Calculated properties

Calculations on triclinic Fe4NaS4 [P1] with r2SCAN+rVV10 yield a net moment of 0.00 μB/formula unit.
With PBEsol, we obtain for tetragonal Mn2CsP2 [I4/mmm] (remark: other calculations of this phase find no net moment) a net moment of 3.52 μB/formula unit.
With vdW-DF2, we obtain for β-FeSe [P4/nmm] (remark: in its own antiferromagnetic order) a net moment of 0.00 μB/formula unit.
With r²SCAN, we obtain for tetragonal NiCoFe2Pd [P4mm] (remark: another spin order may be lower) a net moment of 8.79 μB/formula unit.